FeLiSiO<sub>4</sub> (space group #7)
functional: r2SCAN+U and HSE06
static dielectric constant: 6.0

WLa<sub>2</sub>O<sub>6</sub> (space group #19)
functional: r²SCAN
static dielectric constant: 23.1

Ga<sub>2</sub>CdS<sub>4</sub> (space group #111)
functional: N12
static dielectric constant: 8.9
experiment: Ga2CdS4 (I-4): static permittivity = 12.3 (in the basal plane, 300 K)

TaMnCa<sub>2</sub>O<sub>6</sub> (space group #11)
functional: r2SCAN+U and HSE06
static dielectric constant: 25.8

Li<sub>2</sub>Si<sub>3</sub>O<sub>7</sub> (space group #57)
functional: r²SCAN
static dielectric constant: 4.7

Ga<sub>2</sub>SrO<sub>4</sub> (space group #4)
functional: r²SCAN
static dielectric constant: 9.5
experiment: Ga2SrO4 (P21/c): static permittivity = 9.2 (ceramic, microwave frequency, sintered at 1275 C)

TaO(AsO4) (space group Cc)
functional: r²SCAN
static dielectric constant: 30.7

SnRbP (space group #160)
functional: PBEsol
remark: doubtful
static dielectric constant: 12.0

ordered Mg<sub>0.75</sub>Cd<sub>0.25</sub>O (space group #47), +1.5% uniaxial strain along [100]
functional: r²SCAN
static dielectric constant: 17.5

Sr<sub>2</sub>NO<sub>6</sub>H<sub>3</sub> (space group #189)
functional: r²SCAN
static dielectric constant: 8.1

Zn<sub>6</sub>SiGe<sub>2</sub>O<sub>12</sub> (space group #1)
functional: PBEsol
static dielectric constant: 8.2

Y2AgAuS4 (space group P-6m2)
functional: r2SCAN and r2SCAN+rVV10
remark: has imaginary modes
static dielectric constant: 9.3

Zn<sub>2</sub>ScSbS<sub>3</sub>O<sub>3</sub> (space group #1)
functional: PBEsol
remark: doubtful
static dielectric constant: 20.1

Y<sub>2</sub>LuLaO<sub>6</sub> (space group #6)
functional: r²SCAN
static dielectric constant: 20.2

scheelite-type ZrSiO<sub>4</sub>
functional: r²SCAN
static dielectric constant: 14.9
experiment: ZrSiO4 (zircon, I41/amd): static permittivity = 12 (ceramic, approximate value)

ordered Cd<sub>0.2</sub>Zn<sub>0.8</sub>Te (space group #156)
functional: r2SCAN and r2SCAN+rVV10
static dielectric constant: 10.1

EuBO3 (space group P-1)
functional: PBEsol+U
static dielectric constant: 12.7

Ag<sub>2</sub>BaSiS<sub>4</sub> (space group #121)
functional: PBEsol
static dielectric constant: 11.0

Ca<sub>2</sub>SrO<sub>3</sub> (space group #164), at 12 GPa
functional: PBEsol
static dielectric constant: 13.5

BeHF (space group I212121), -2% biaxial strain in the (100) plane
functional: r²SCAN
static dielectric constant: 3.6

sodalite-type Mg<sub>4</sub>P<sub>6</sub>N<sub>12</sub>S
functional: r²SCAN
static dielectric constant: 7.4

BiSr<sub>4</sub>Te<sub>2</sub>Br (space group #139)
functional: PBEsol
remark: doubtful
static dielectric constant: 13.8

PtSr<sub>8</sub>Si<sub>2</sub>O<sub>14</sub> (space group #5)
functional: r²SCAN
static dielectric constant: 15.9

PbSnBa<sub>2</sub>O<sub>6</sub> (space group #146)
functional: r²SCAN
static dielectric constant: 13.5

RbNaMgO2 (space group C2/c), +1.5% biaxial strain in the (001) plane
functional: PBEsol
static dielectric constant: 14.0

HgAg<sub>4</sub>Ge<sub>2</sub>S<sub>7</sub> (space group #9)
functional: r²SCAN
static dielectric constant: 13.4

Zn<sub>2</sub>BeS<sub>3</sub> (space group #44), at 9 GPa
functional: PBEsol
static dielectric constant: 8.0

AlGa<sub>3</sub>In<sub>2</sub>P<sub>6</sub> (space group #156)
functional: PBEsol
remark: doubtful
static dielectric constant: 12.5

Ga<sub>2</sub>CaSb<sub>2</sub>O<sub>7</sub> (space group #155)
functional: r²SCAN
static dielectric constant: 14.5

Y<sub>2</sub>CaO<sub>4</sub> (space group #227)
functional: r²SCAN
static dielectric constant: 12.6

Ga<sub>2</sub>Mg<sub>3</sub>O<sub>6</sub> (space group #160)
functional: PBEsol
static dielectric constant: 11.5

Fe2(SO4)3 (space group R-3)
functional: r2SCAN+U and HSE06
static dielectric constant: 9.2